r2SCAN+U run on RbCr2OF5 (I41md) finished: unit-cell volume (36 atoms) = 522.4 Å³
r²SCAN run on Zr2BSb (P63/mmc) finished: cell volume V (Z = 2) = 153.4 Å³, volume per atom = 19.17 Å³
r²SCAN run on SrAl3Ge2 (R-3m) finished: unit cell volume (hexagonal axes, Z = 9) = 1220 Å³
r²SCAN run on PbZrO3 (P4mm) finished: volume of the conventional unit cell (5 atoms) = 73.17 Å³
MACE-MPA-0 (machine-learned potential) run on Li2MgC2O6 (R-3) finished: unit-cell volume (hexagonal axes, 33 atoms) = 316.0 Å³, volume per atom = 9.576 Å³
Stillinger-Weber (force field) run on wurtzite CdTe (P63mc) finished: cell volume V = 135.9 Å³, number of atoms in the cell = 4
HSE run on Cu2ZnO4 (Fd-3m) finished: cell volume V = 564.5 Å³, number of formula units Z = 8
r²SCAN run on Sr4S3 (P-3m1) finished: unit cell volume (7 atoms) = 222.8 Å³, volume per atom = 31.83 Å³
GGA-PBEsol run on GaAlO3 (R3c) finished: unit cell volume (hexagonal axes) = 273.4 Å³, number of formula units Z = 6, volume per atom = 9.114 Å³
r²SCAN run on Cs2SbO2(AsO4) (P21/m) finished: unit cell volume (20 atoms) = 386.4 Å³
r²SCAN run on Sc4PtIn3 (P4/mmm) finished: volume of the unit cell (Z = 1) = 170.6 Å³
PET-OMAD-S (machine-learned potential) run on Mg3La (Fm-3m) finished: cell volume (Z = 4) = 416.2 Å³
r2SCAN+rVV10 run on Au2PbGa2 (P63/mmc) finished: unit cell volume (10 atoms) = 212.1 Å³
SevenNet-0 (machine-learned potential) run on Cu2CdHfSe4 (Ama2) finished: unit cell volume = 798.6 Å³, number of formula units Z = 4
PBE+D3 run on InAl2PAs2 (Cm) finished: volume of the unit cell = 287.6 Å³, number of atoms in the cell = 12
r2SCAN+rVV10 run on Ca3Be4Zn2As6 (C2/m) finished: unit cell volume = 555.6 Å³, number of formula units Z = 2
PET-OMat-S (machine-learned potential) run on AuCu3-type PuAl3 finished: unit cell volume (Z = 1) = 77.14 Å³
r²SCAN run on Ag2In6Ga2As7Te3 (C2) finished: unit cell volume (40 atoms) = 1144 Å³, volume per atom = 28.60 Å³
HSE run on LaAgSe2O8 (P-3m1) finished: unit-cell volume (12 atoms) = 201.9 Å³
r2SCAN+rVV10 run on Li2BeI4 (I-42m) finished: cell volume (Z = 2) = 460.3 Å³
r²SCAN run on ZrTa2Al4 (I4/mmm) finished: conventional cell volume = 243.3 Å³, number of atoms in the cell = 14
r2SCAN+rVV10 run on Ba2CaWO6 (C2/m) finished: volume of the conventional unit cell (Z = 2) = 293.4 Å³
PET-OMat-S (machine-learned potential) run on Sc4Rh8Zn2InGa (I4/mmm) finished: cell volume V (32 atoms) = 499.2 Å³
r2SCAN+U run on Cs3NiO2(O2) (P-1) finished: volume of the conventional unit cell = 360.3 Å³, number of atoms in the cell = 16
SCAN run on AlB3N4 (P-4m2) finished: unit-cell volume (Z = 1) = 55.15 Å³
PET-OMAD-S (machine-learned potential) run on NbZr2CN2 (I4mm) finished: volume of the unit cell (12 atoms) = 139.5 Å³
r²SCAN run on LuScC (F-43m) finished: unit cell volume (Z = 16) = 918.2 Å³, volume per atom = 19.13 Å³
r²SCAN run on Pd2ZnSi (P21) finished: volume of the conventional unit cell (Z = 2) = 112.2 Å³
r²SCAN run on Li2CdSiS4 (I-42m) finished: unit-cell volume (16 atoms) = 329.5 Å³
r²SCAN run on β-Ca2SiO4 (P21/c) finished: cell volume V = 343.3 Å³, number of formula units Z = 4, volume per atom = 12.26 Å³
DFT-LDA run on SnSSe (C2/m) finished: unit-cell volume = 276.9 Å³, number of atoms in the cell = 12
GGA-PBEsol run on WC-type MoN (P-6m2) finished: conventional cell volume = 19.80 Å³, number of atoms in the cell = 2